Simulation summary

SnS2, sheet / AM05 / ionisation energy 6.7 eV
trigonal Cs2MgCdBr6 (space group P-3m1), (10-10) slab, 6.6 Å film / GGA-PBEsol / surface ionisation energy 5.8 eV
LaYO3 (space group P-3m1), (11-20) surface, 3.8 Å film / HSE / surface ionisation energy 5.1 eV
HfSSe, neutral S-on-Se antisite in a sheet, 36-atom cell / GGA-PBEsol / ionisation energy 5.8 eV
zinc-blende SnC (space group F-43m), (110) surface, 5.4 Å film, hydrogen-capped / GGA-PBE / surface ionisation energy 4.7 eV
tetragonal LaBiO3 (space group P4/nmm), (001) slab / r2SCAN+D4 / surface ionisation energy 3.5 eV
rock-salt stannous telluride (space group Fm-3m), (100) slab / r2SCAN+rVV10 / surface ionisation energy 4.2 eV
hexagonal MoSeTe (space group P63mc), nanosheet, 2 layers / vdW-DF-C09 (remark: doubtful) / surface ionisation energy 4.2 eV